Calculated properties

Task: estimate the r2SCAN+rVV10 result for ZrSbSe4 (space group C2/m).
Answer: theoretical band gap with SOC 0.00 eV

Task: estimate the DFT-HSE06 result for InZrTe (space group P4/nmm).
Answer: theoretical band gap with SOC 0.00 eV

Task: estimate the DFT-HSE06 result for a randomly mixed alloy of CuBSSe (space group I-42d).
Answer: theoretical band gap with SOC 2.42 eV and theoretical bandgap bowing coefficient b 0.59 eV

Task: estimate the DFT-r2SCAN result for CaPt3Ga2 (space group P6/mmm).
Answer: theoretical band gap with SOC 0.00 eV

Task: estimate the DFT-r2SCAN result for BaSrPd2Tl4 (space group Amm2).
Answer: theoretical band gap with SOC 0.00 eV

Task: estimate the DFT-r2SCAN result for Mg2Rh9Ir (space group P4/mmm).
Answer: theoretical band gap with SOC 0.00 eV

Task: estimate the DFT-r2SCAN result for Ni3Pt4Zn (space group I4/mmm).
Answer: theoretical band gap with SOC 0.00 eV

Task: estimate the DFT-r2SCAN result for HfTaGa6 (space group P4/mmm).
Answer: theoretical band gap with SOC 0.00 eV

Q: What does DFT-HSE06 give for indium phosphide (space group F-43m)?
A: The theoretical band gap with SOC is 1.39 eV.
As measured, InP (F-43m) has a band gap of 1.35 eV (cubic (-43m)).

Q: What does DFT-r2SCAN give for cubic Laves phase UIr2?
A: The theoretical band gap with SOC is 0.00 eV.
As measured, it has a band gap of 0 eV (a metal, no gap).

Q: What does DFT-r2SCAN give for EuAu2Al2 (space group P4/nmm)?
A: The theoretical band gap with SOC is 0.00 eV.

Task: estimate the r2SCAN+rVV10 result for Ba4Ge2Bi5 (space group P2/m).
Answer: theoretical band gap with SOC 0.00 eV